Simulation summary

r2SCAN gives Nb₄Rh₅Bi₅ [I4̄, No. 82] a number of electrons in occupied 4d states per Nb atom of 4.1, a Nb 4d-band center vs. VBM (occupied states) of -2.15 eV, a number of electrons in occupied 4d states per Rh atom of 8.3, a Rh 4d-band center vs. VBM (occupied states) of -2.81 eV, a number of electrons in occupied 6s states per Bi atom of 1.6 and a Bi 6s-band center vs. VBM (occupied states) of -11.25 eV. r2SCAN+rVV10 gives amorphous Ge20Sb20Si14Te46 (remark: a learned potential made the glass) a mass density of 5.215 g/cm3, a Young's modulus of elasticity of 24.485 GPa, a ⟨CN⟩ of 2.920, a mean bond length of 2.672 Å and a formation energy E_f of 0.061 eV/atom. r2SCAN gives Sc₂MoAl₃ [R3̄m, No. 166] a 3d-projected local density of states at the Fermi level per eV per scandium atom of 0.69, a 4d-projected local density of states at the Fermi level per eV per molybdenum atom of 0.80 and a 3p-projected local density of states at the Fermi level per eV per aluminum atom of 0.22. PBEsol predicts that Sc3URe8 [P3m1] has a cell length a of 5.243 Å and a c of 8.627 Å. PBEsol gives SrCuInSe₃ [P2₁/m, No. 11] an atomic volume of 23.9 Å3/atom. r2SCAN gives Ti₃Ru₂Au [P4/mmm, No. 123] a mean atoms-in-molecules (AIM) charge on Ti of 1.43 e, a mean atoms-in-molecules (AIM) charge on Ru of -1.51 e and a mean atoms-in-molecules (AIM) charge on Au of -1.27 e. PBEsol gives Ca₂BiI [R3̄m, No. 166] (remark: doubtful) an orientationally averaged electronic relative permittivity ε_r,∞ of 7.899 and a directionally averaged long-wavelength refractive index of 2.811. r2SCAN gives Ni₂Pt₆Ga [C2/m, No. 12] a number of electrons in occupied 3d states per Ni atom of 8.7, a centre of gravity of the occupied Ni 3d states with respect to the Fermi energy of -2.14 eV, a number of electrons in occupied 5d states per Pt atom of 9.0, a centre of gravity of the occupied Pt 5d states with respect to the Fermi energy of -3.54 eV, a number of electrons in occupied 4s states per Ga atom of 1.2 and a centre of gravity of the occupied Ga 4s states with respect to the Fermi energy of -7.85 eV. r2SCAN gives Cd3SSe2 [C2/m] a mean Cd-site bond distance (CN = 6) of 2.809 Å. MN15-L gives Cs₂TiF₂I₄ [C2/m, No. 12] a computed minimum direct band gap of 1.303 eV. r2SCAN gives Sc₆Ni₁₃Ga₄ [Im3̄m, No. 229] a volume-specific absorption cross-section σ_abs/V of a small sphere in H₂O (400–700 nm) of 16 μm²/μm³ and a volume-specific absorption cross-section σ_abs/V of a small sphere in H₂O (700–1350 nm) of 4.2 μm²/μm³. HSE06 + spin-orbit coupling predicts that AlSb/AlAs₁₋ₓSbₓ (x = 0.6875) on InAs(110) has an E_c(AlAs₀.₃₁₂₅Sb₀.₆₈₇₅) - E_c(AlSb) of -0.056 eV, an E_v(AlSb) - E_v(AlAs₀.₃₁₂₅Sb₀.₆₈₇₅) of 0.176 eV, a computed band gap E_g of AlSb of 1.362 eV and a computed band gap E_g of AlAs₀.₃₁₂₅Sb₀.₆₈₇₅ of 1.482 eV. r2SCAN with HSE06 band edges gives Zr_Y in YCuTeS [P2₁/c, No. 14] an unpaired electron count at charge +1 of 0.00 and an unpaired electron count at charge 0 of 1. r2SCAN+rVV10 gives Bi₆GeSe₁₀ [R3̄m, No. 166] an average atomic basin volume of germanium from Bader analysis of 18.5 Å^3, an average atomic basin volume of bismuth from Bader analysis of 24.1 Å^3 and an average atomic basin volume of selenium from Bader analysis of 31.6 Å^3. r2SCAN gives NiPd₄In₅ [P4/mmm, No. 123] a shear modulus of 36.0 GPa, a Young's modulus of elasticity of 99.1 GPa, a Poisson's ratio σ of 0.38, a ρ of 10.4 g/cm3, a bulk modulus −V(∂P/∂V) of 135 GPa and an elastic anisotropy (universal index) of 2.1. r2SCAN gives RbK₂LaCl₆ [R3, No. 146] (uniaxial strain ε = +4.5% along [0001]) a strain energy of 2.174 meV atom⁻¹ and a uniaxial stress (+ tensile, − compressive) of 0.445 GPa. r2SCAN predicts that MgIrGa [I212121] has a shear modulus of 64.7 GPa, a Young's modulus of elasticity of 168 GPa, a Poisson's ratio σ of 0.30, a ρ of 9.94 g/cm3, a bulk modulus −V(∂P/∂V) of 137 GPa and an elastic anisotropy (universal index) of 0.71. HSE06 gives a Hᵢ-Ga_Hf pair in HfZrO₄ [Pc, No. 7] (long-range-ordered alloy) a pairing energy for Ga_Hf⁰ + Hᵢ⁺¹ -> (Ga_Hf-Hᵢ)⁺¹ (positive if bound) of 0.28 eV, a pairing energy for Ga_Hf⁻¹ + Hᵢ⁺¹ -> (Ga_Hf-Hᵢ)⁰ (positive if bound) of 0.59 eV and a pairing energy for Ga_Hf⁻¹ + Hᵢ⁻¹ -> (Ga_Hf-Hᵢ)⁻² (positive if bound) of -0.01 eV. MACE-MPA-0 (machine-learned potential) predicts that Nb₂FeZn₃ [R3̄m, No. 166] has a single-crystal elastic constant C44 of 78.96 GPa, a highest Γ-point phonon frequency of the simulation cell of 305.0 cm-1, a VRH Poisson's ratio of 0.296, a longitudinal sound velocity v_l (polycrystalline) of 5.284 km/s, an aggregate shear-wave velocity V_S of 2.842 km/s and a θ_D from elastic constants of 385.1 K. rVV10 gives BiSF [Pnma, No. 62] a ΔH_f of -1.43 eV/atom. Experimentally, MgO (Fm-3m) has a C44 of 155.7 GPa (rock salt, single crystal, 293 K). MS2 gives MgO [Fm-3m] a single-crystal elastic constant C33 of 311 GPa, a single-crystal elastic constant C44 of 154 GPa and a single-crystal elastic constant C66 of 154 GPa. r2SCAN+rVV10 predicts that K₂PmBiSe₄ [P2/m, No. 10] has an electron mass parallel to the b-axis of 0.18 mₑ, a m_n* at 4° to the bc-plane normal of 0.57 mₑ and an electron effective mass at 4° from the c axis of 1.1 mₑ. r2SCAN predicts that Mn₂Fe₂Al₇ [C2/m, No. 12] has a density of electronic states g(E) within roughly 0.4 eV on either side of the Fermi level of 0.449 states/eV per atom, a DOS spin polarization near E_F of -34.84 % and a max. atomic spin moment m_s of 2.635 μ_B. r2SCAN+rVV10 shifted to the HSE06 gap gives C10H8CdN2O4S [P-421m] a direct absorption edge (α = 1 μm⁻¹) of 3.71 eV, a computed E_onset − E_g of 0.31 eV, a direct absorption edge (α = 10 μm⁻¹) of 4.98 eV, an α_direct at λ = 589 nm of 0.00 per μm and an ideal solar cell efficiency η (thickness L = 0.5 μm, direct absorption) of 0.7 %.